Computed values

Within HSEsol, Pd4MnCs7I24 (space group Cm) is found to have a site magnetic moment (max.) of 4.50 Bohr magnetons and a volume magnetization μ0M of 0.04 T.

Cu4BaTe2 (space group Cmmm) was studied in DFT-PBEsol, where its enthalpy of formation equals -0.4 eV atom⁻¹.

Within DFT (r2SCAN), Zr7Ca2O16 (space group R-3) is found to have a square root of the per-axis mean-square displacement (MSD) of Ca at 0 K of 0.050 angstrom, a square root of the per-axis mean-square displacement (MSD) of Zr at 0 K of 0.032 angstrom and a square root of the per-axis mean-square displacement (MSD) of O at 0 K of 0.055 angstrom.

Ga4Pd2Y3 (space group C2/m) was studied in DFT (r2SCAN), where its average volume per atom equals 20 Å3/atom.

the AlCr2 (001) surface (space group I4/mmm) (Cr-terminated, with Cr beneath and, on the other side, Al-terminated, with Cr beneath) was studied in DFT (r2SCAN), where its γ_avg equals 1.96 J m⁻² and its directionally averaged mean tensile surface stress f equals 0.9 N/m.

NH4OsCl6 (space group P-1) was studied in r2SCAN+rVV10, where its nitrogen electric field gradient (Vzz) equals 0.139 ×10²¹ V/m², its quadrupole asymmetry parameter for nitrogen equals 0.16, its N quadrupolar coupling magnitude equals 0.069 MHz and its highest zero-field quadrupole resonance frequency of the N nuclei equals 0.054 MHz.

Within r2SCAN+rVV10, a film of orthorhombic MgSiN2(010) on hexagonal CdSe(11-20) is found to have an interfacial work of separation of 0.79 J m⁻², a shortest film–substrate distance of 2.31 angstrom and a dipole potential step across the interface of -0.96 eV.

Within PET-MAD-S 1.6 (machine-learned potential), CuZnSr2As2 (space group P-6m2) is found to have a lowest Γ-point phonon frequency excluding acoustic modes (imaginary reported as negative) of 53.92 cm^-1.

Within RS-DDH, ordered Li4Sn0.5Si0.5O4 (space group Amm2) is found to have a calculated energy band gap of 6.7 eV.

Within r2SCAN+rVV10 with HSE06 band edges, stannite Cu2CdGeTe4(110) on a SiO2(100) (I-42d) substrate is found to have a barrier height for holes going from Cu2CdGeTe4 to SiO2 of 4.05 eV and a barrier height for electrons going from SiO2 to Cu2CdGeTe4 of -3.25 eV.

Within DFT (r2SCAN), TaAgCa2O6 (space group P21/m) is found to have a stiffness coefficient c44 of 61.5 GPa, a stiffness coefficient c55 of 48.0 GPa, a stiffness coefficient c66 of 69.3 GPa, a stiffness coefficient c15 of 63.0 GPa, a stiffness coefficient c25 of -14.5 GPa and a stiffness coefficient c35 of 19.3 GPa.

NiCr3B3 (space group Cmcm) was studied in DFT (r2SCAN), where its resistivity–mean free path product along the worst axis equals 41.4 ×10⁻¹⁶ Ω m².

Within hybrid DFT (HSE06), Cu2SrS2 (space group Pnma) is found to have an electronic part of the relative permittivity (εel) of 6.76, a n of 2.60, a refractive index anisotropy (Δn) of 0.100, a reflectivity below the band gap of 0.197 and an electronic polarizability αe of 14.1 Å³ per formula unit.

A substitutionally disordered alloy of LaPd1.5Cu0.5Si2 (space group I4/mmm) was studied in DFT (r2SCAN), where its enthalpy of formation equals -0.9 eV atom⁻¹.

Within r2SCAN shifted to the HSE06 gap, Sr6YGaB6O18 (space group R-3) is found to have a direct absorption edge (α = 1 μm⁻¹) of 7.18 eV, a calculated absorption onset energy minus bandgap of 0.65 eV, a direct absorption edge (α = 10 μm⁻¹) of 7.57 eV, a direct-transition absorption coefficient α(589 nm) of 0.00 per μm and an ideal PCE at 0.5 μm absorber thickness (direct transitions only) of 0.0 %.

CaRh3P2 (space group C2/m) was studied in DFT (r2SCAN), where its real part of the dielectric function at 633 nm equals 0.92 and its optical dielectric constant (imaginary part, 633 nm) equals 22.

Within DFT (r2SCAN), a crystalline MoWC2 gate on amorphous ZrO2, with 4.5 O/nm² at the interface (remark: a learned potential made the glass; this method failed its lab check) is found to have an EWF of 4.315 eV.

Within DFT-PBEsol, rock salt scandium monosulfide (space group Fm-3m) is found to have a density of states within about 0.2 eV of the Fermi energy of 0.505 states/eV per atom and an average Fermi velocity of 7.559 10⁵ m/s.

Within optB88-vdW, a neutral calcium self-interstitial (Ca_i) in calcium iodide (space group R-3m) (36-atom host supercell) (remark: doubtful) is found to have a total spin magnetic moment of the cell of 0.319 Bohr magnetons and a largest local spin magnetic moment μ_spin of 0.039 Bohr magnetons.

c-silicon was studied in DFT (r2SCAN), where its magnetic moment equals 0.0 μB/atom.

Within DFT (r2SCAN), Cu3AsSe4 (space group Pmn21) is found to have a DOS at the Fermi level of 0.17 per eV per atom.

V2TaCN2 (space group Cm) was studied in DFT-PBEsol, where its lowest Γ-point phonon frequency excluding acoustic modes (imaginary reported as negative) equals 215.9 cm^-1, its electron-phonon interaction constant lambda equals 0.375 and its electronic mean free path ℓ at 300 K equals 3.800 nm.

Within HSE06 + SOC, n-type conduction in Mo3InSe3 (space group P63/m) is found to have a Seebeck coefficient (1e+18 cm⁻³ doping, 600 K) of 2 uV/K, a Seebeck coefficient (1e+19 cm⁻³ doping, 600 K) of 1 uV/K, a Seebeck coefficient (1e+20 cm⁻³ doping, 600 K) of -7 uV/K and a Seebeck coefficient (1e+21 cm⁻³ doping, 600 K) of -27 uV/K.

CuY2Mg (space group P4/mmm) was studied in DFT-PBEsol, where its lowest Γ-point phonon frequency excluding acoustic modes (imaginary reported as negative) equals 95.44 cm^-1, its phonon-limited electrical resistivity ρc at 300 K equals 45.07 μΩ·cm, its electron-phonon interaction constant lambda equals 0.469 and its electronic mean free path ℓ at 300 K equals 3.724 nm.

Al4Mn5V (space group P4/mmm) was studied in DFT (r2SCAN), where its DOS at the Fermi level equals 0.47 per eV per atom.

Within hybrid DFT (HSE06), neutral antisite tantalum on the vanadium sublattice (Ta_V) in VTa3N4 (space group P-6m2) (32-atom cell, chemical potentials of the pure elements) (remark: doubtful: it includes the strain energy of another functional's geometry) is found to have a formation energy E_f of -0.5 eV.

C8H5F2N3S (space group P21/c) was studied in r2SCAN+rVV10, where its electron effective mass along [100] equals 2.5 m0, its conduction-band effective mass normal to the (001) plane equals 16 m0 and its effective electron mass in the b direction equals 21 m0.

Within DFT-PBEsol, Sn2Au3Ag3 (space group Pmm2) ((1,1) superlattice) is found to have an average volume per atom of 18 Å3/atom.

yttrium(III) sulfide (space group Pnma) (at a temperature of 300 K) was studied in DFT (r2SCAN), where its median mean free path of heat-carrying phonons equals 21 nm, its median group speed of heat-conducting phonon modes equals 2.8 km/s and its median τph (heat carriers) equals 6.6 ps.

Within r2SCAN+rVV10, grumiplucite (HgBi2S4) (space group C2/m) is found to have an average Bader volume of Bi of 22.9 Å3, an average Bader volume of Hg of 23.4 Å3 and an average Bader volume of S of 27.1 Å3.

Mg2Ni12P7 (space group P-3) was studied in DFT (r2SCAN), where its plasma frequency ωp equals 2.96 eV, its Fermi velocity vF (rms) equals 2.38 ×10⁵ m/s, its figure of merit ρ0λ equals 14.7 ×10⁻¹⁶ Ω m², its minimum unscreened plasma frequency equals 2.79 eV, its max. plasma freq. equals 3.27 eV and its best-axis ρλ equals 12.7 ×10⁻¹⁶ Ω m².

Within DFT (r2SCAN), RhRu3 (space group Pmmn) is found to have an enthalpy of formation of 0.0 eV atom⁻¹.